First-principles data

EAM (force field) predicts that MoPt2Ag in P4/mmm has a cell volume (4 atoms) of 62.72 Å³ and a volume per atom of 15.68 Å³.

DFT (PBEsol) gives La3Tl3Se2STe3 in Cm a volume of the unit cell of 790.3 Å³ and a number of atoms in the cell of 24.

SevenNet-0 (machine-learned potential) gives YScO4 in Cm a volume of the unit cell (12 atoms) of 144.8 Å³.

r2SCAN meta-GGA gives C15 TiCo2 in Fd-3m a volume of the unit cell of 299.0 Å³, a number of formula units Z of 8 and a volume per atom of 12.46 Å³.

HSE06 hybrid DFT gives ordered Mg0.5Cd0.5S in P-4m2 a cell volume V (4 atoms) of 96.04 Å³ and a volume per atom of 24.01 Å³.

HSE06 hybrid DFT gives Ba2Pd4AuBi3 in P-4m2 a volume of the conventional unit cell (Z = 1) of 254.1 Å³ and a volume per atom of 25.41 Å³.

r2SCAN meta-GGA gives Ti21WMo6N30 in P-31m a conventional cell volume of 566.1 Å³ and a number of atoms in the cell of 58.

PBEsol+SOC predicts that FrCsAgAlCl6 in F-43m has a volume of the conventional unit cell of 1040 Å³ and a number of formula units Z of 4.

r2SCAN+D3(BJ) gives Cl in Cmce a volume of the conventional unit cell (8 atoms) of 210.9 Å³.

HSE06 hybrid DFT gives AgCuZnAl in F-43m a cell volume of 234.6 Å³, a number of formula units Z of 4 and a volume per atom of 14.66 Å³.

DFT (PBEsol) gives Mn4STe3 in R3m (remark: not the ground state) a volume of the unit cell (hexagonal axes) of 652.3 Å³ and a number of formula units Z of 3.

DFT (PBEsol) predicts that AgFeI4 in I-4 (remark: not the ground state) has a volume of the conventional unit cell of 441.3 Å³, a number of formula units Z of 2 and a volume per atom of 36.78 Å³.

MACE-MPA-0 (machine-learned potential) predicts that Ta2O5 in Pbam has a unit-cell volume of 243.2 Å³, a number of atoms in the cell of 14 and a volume per atom of 17.37 Å³.

HSE06 hybrid DFT predicts that Ba2ZnGa in Imm2 has a cell volume of 259.8 Å³ and a number of formula units Z of 2.

DFT (PBEsol) predicts that ordered TiSi0.5Ge0.5 in P-6m2 has a cell volume of 67.70 Å³ and a number of atoms in the cell of 4.

r2SCAN meta-GGA predicts that In2Al3PAs4 in Cm has a unit cell volume of 487.6 Å³ and a number of formula units Z of 2.

LAK predicts that Rb3Na2SiP3 in Pnma has a cell volume of 1070 Å³ and a number of atoms in the cell of 36.

DFT-LDA predicts that Zn4SeS2Te in Cm has a volume of the conventional unit cell of 344.5 Å³ and a number of formula units Z of 2.

rev-vdW-DF2 gives YSc2Pd3 in P4/mmm a unit cell volume (6 atoms) of 113.2 Å³.

DFT (PBEsol) predicts that Ti2GaSi in P6_3/mmc has a unit cell volume of 133.9 Å³, a number of atoms in the cell of 8 and a volume per atom of 16.74 Å³.

r2SCAN meta-GGA gives RhCu4Zn2 in R-3m a volume of the unit cell (hexagonal axes, 21 atoms) of 258.7 Å³.

r2SCAN+rVV10 predicts that ordered NaIn0.75Al0.25Te2 in P-4 has a unit-cell volume of 577.4 Å³ and a number of atoms in the cell of 16.

PET-MAD-S 1.6 (machine-learned potential) gives Cs2HfS3 in P2_1/m a unit-cell volume (12 atoms) of 353.6 Å³.

r2SCAN+rVV10 predicts that Ba2AsCl in P3m1 has a cell volume V of 289.8 Å³ and a number of atoms in the cell of 8.

rVV10 gives scheelite-type SrMoO4 a unit cell volume (Z = 4) of 357.8 Å³.

BEEF-vdW predicts that ZnCd3Hg2O6 in Cm has a unit cell volume (24 atoms) of 370.0 Å³ and a volume per atom of 15.42 Å³.

r2SCAN+rVV10 predicts that AgTmTe2 in P3m1 has a cell volume (Z = 1) of 123.0 Å³ and a volume per atom of 30.76 Å³.

PET-OMat-S (machine-learned potential) gives rock salt CdS in Fm-3m a unit cell volume (8 atoms) of 166.8 Å³ and a volume per atom of 20.85 Å³.

r2SCAN meta-GGA gives Ag3Al4 in I4mm a unit cell volume of 229.3 Å³ and a number of atoms in the cell of 14.

r2SCAN meta-GGA predicts that W2ReSi6 in C2/m has a conventional cell volume (18 atoms) of 239.0 Å³.

r2SCANh predicts that Zn8HfGe7Te8O48 in P312 has a conventional cell volume (72 atoms) of 779.0 Å³ and a volume per atom of 10.82 Å³.

r2SCAN meta-GGA predicts that Tm3FeSi3 in C2/m has a volume of the unit cell of 533.1 Å³ and a number of formula units Z of 4.